CdZn4Se5 (cadmium zinc selenide) (I-4m2) was studied in PET-MAD-S 1.6 (machine-learned potential), where its volume of the unit cell equals 477.2 Å³ and its number of formula units Z equals 2.

Within DFT-r2SCAN, HfNiP (hafnium nickel phosphide) (P-6m2) is found to have a unit cell volume of 42.99 Å³ and a number of atoms in the cell of 3.

Al6GaBAs8 (P3m1) was studied in DFT-PBEsol, where its cell volume (Z = 1) equals 347.1 Å³.

Within DFT-PBEsol, ordered Sb2S0.5Se2.5 (C2/m) is found to have a unit-cell volume (20 atoms) of 547.0 Å³.

Within DFT-PBEsol, Mo2ZrTiSi4 (molybdenum zirconium titanium silicide) (Pm) is found to have a volume of the conventional unit cell of 118.7 Å³ and a number of formula units Z of 1.

Ge3C (P-3m1) was studied in PET-MAD-S 1.6 (machine-learned potential), where its volume of the unit cell (Z = 2) equals 149.7 Å³.

Within DFT-HSE06, C16 Zr2Ni (I4/mcm) is found to have a conventional cell volume of 219.1 Å³, a number of atoms in the cell of 12 and a volume per atom of 18.26 Å³.

TiPdB (Cmcm) was studied in DFT-r2SCAN, where its unit cell volume equals 142.8 Å³, its number of atoms in the cell equals 12 and its volume per atom equals 11.90 Å³.

MnO(OH)2 (manganous acid) (Cc) was studied in r2SCAN+U, where its volume of the unit cell (Z = 4) equals 174.0 Å³.

Within DFT-r2SCAN, Sr2TiSnO6 (strontium titanium tin oxide) (P4/mmm) is found to have a volume of the conventional unit cell of 127.2 Å³ and a number of atoms in the cell of 10.

Within DFT-r2SCAN, CsCa(CO3)F (P-62m) is found to have a volume of the conventional unit cell of 339.6 Å³ and a number of atoms in the cell of 21.

Within GFN1-xTB (tight binding), GaAl2P3 (gallium aluminum phosphide) (P3m1) is found to have a unit cell volume of 130.6 Å³, a number of atoms in the cell of 6 and a volume per atom of 21.77 Å³.